* orthorhombic Bi2OS2 (Ibam, No. 72): r²SCAN+rVV10 shifted to the HSE06 gap a-axis refractive index at 589 nm 3.37, refractive index along the b axis at 589 nm 4.57, index of refraction along c at a wavelength of 589 nm 3.94
* La3InTe2 (Immm): r²SCAN+rVV10 NN La–In separation 3.25 angstrom, NN La–Te separation 3.25 angstrom
* In3GaTeSeS2 (Cm): HSE06+D3(BJ) conduction-band effective mass 0.17 mₑ
* triclinic NiGa(BO3)2 (P-1, No. 2), for T = 600 K: r²SCAN+U lattice thermal conductivity (kL) 6.5 W/m·K, κ_lat without phonon-isotope scattering 6.5 W/m·K, phonon thermal conductivity for a grain size of 100 nm 5.3 W/m·K, thermal diffusivity of the lattice 1.6 mm²/s, CV 4.11 MJ/(m³ K), heat-capacity-weighted anharmonic phonon linewidth as a percentage of frequency 2.6
* monoclinic Sr2AgTcO6 (P21/c, No. 14): r2SCAN volume 14 Å3/atom
* TlBe2WF8 (R-3): r²SCAN+U E_hull 30 meV/atom, ρ 5.49 g/cc
* triclinic IrIn8Bi2 (P-1, No. 2): r2SCAN NN Ir–In separation 2.72 angstrom, NN In–Bi separation 3.15 angstrom
* tetragonal Hf6MoAl (I4/mmm, No. 139): r2SCAN elastic stiffness constant C11 187 GPa, elastic stiffness constant C12 85.4 GPa, elastic stiffness constant C13 99.0 GPa, elastic stiffness constant C33 155 GPa, elastic stiffness constant C44 84.9 GPa, elastic stiffness constant C66 60.3 GPa
* monoclinic cobalt dioxide (CoO2) (C2/m, No. 12), for T = 300 K: r²SCAN+U+rVV10 lattice thermal conductivity (κl) along [100] 250 W/m·K, lattice thermal conductivity κl in the b direction 210 W/m·K, phonon thermal conductivity parallel to c 90 W/m·K
* CuGe2P3 (Imm2): r2SCAN volume 19 Å3/atom
* K3Pa2UN6 (C2/m): r²SCAN shifted to the HSE06 gap long-wavelength index of refraction 2.28, electronic dielectric constant 5.19, optical constant n at 589 nm 2.37, long-wavelength birefringence 0.347, birefringence (λ = 589 nm) 0.394, Abbe coefficient 17
* Au4Ga3Sb3 (P3m1): r2SCAN (remark: metallic, and in good metals electrons carry most of the heat) B/G 7.52, longitudinal speed of sound 3.13 km s⁻¹, transverse wave speed cT 1.05 km s⁻¹, vm 1.20 km s⁻¹, Debye temperature TD 127 K, κL,min 0.37 W/m·K